r2SCAN predicts that Cu6Sr2P5 (I4/mmm) has an a-axis resistivity at 300 K of 36 micro-ohm cm and a ρ (I ∥ c) at 300 K of 41 micro-ohm cm.
r2SCAN gives Ru2CaSiP (I4mm) an a-axis resistivity at 300 K of 29 micro-ohm cm and a ρ (I ∥ c) at 300 K of 24 micro-ohm cm.
PBEsol+SOC gives Sr2PdPt2 (Immm) an a-axis resistivity at 300 K of 16 micro-ohm cm, a ρ (I ∥ b) at 300 K of 20 micro-ohm cm and a ρ (I ∥ c) at 300 K of 32 micro-ohm cm.
PBEsol+SOC predicts that PtTe (R-3m) has an a-axis resistivity at 300 K of 12 micro-ohm cm and a ρ (I ∥ c) at 300 K of 25 micro-ohm cm.
PBEsol+SOC gives Hf3C2N (Immm) an a-axis resistivity at 300 K of 11 micro-ohm cm, a ρ (I ∥ b) at 300 K of 10 micro-ohm cm and a ρ (I ∥ c) at 300 K of 12 micro-ohm cm.
r2SCAN gives Al7Au3Pr (R-3c) an a-axis resistivity at 300 K of 13 micro-ohm cm and a ρ (I ∥ c) at 300 K of 41 micro-ohm cm.
PBEsol+SOC predicts that beta-SnLi (I4_1/amd) has an a-axis resistivity at 300 K of 23 micro-ohm cm and a ρ (I ∥ c) at 300 K of 22 micro-ohm cm. Experiment gives SnLi (P2/m) a resistivity of 30.1 μΩ cm (323 K, electrical conductivity).
r2SCAN gives BaAuGe3 (I4mm) an a-axis resistivity at 300 K of 15 micro-ohm cm and a ρ (I ∥ c) at 300 K of 76 micro-ohm cm.
r2SCAN predicts that CuHfGe (I4/mmm) has an a-axis resistivity at 300 K of 11 micro-ohm cm and a ρ (I ∥ c) at 300 K of 14 micro-ohm cm.
r2SCAN predicts that Mo2Si (I4/mcm) has an a-axis resistivity at 300 K of 50 micro-ohm cm and a ρ (I ∥ c) at 300 K of 21 micro-ohm cm.
r2SCAN gives CuLaSb2 (P4/nmm) an a-axis resistivity at 300 K of 22 micro-ohm cm and a ρ (I ∥ c) at 300 K of 300 micro-ohm cm.
PBEsol+SOC gives IrSb (P6_3/mmc) an a-axis resistivity at 300 K of 26 micro-ohm cm and a ρ (I ∥ c) at 300 K of 35 micro-ohm cm.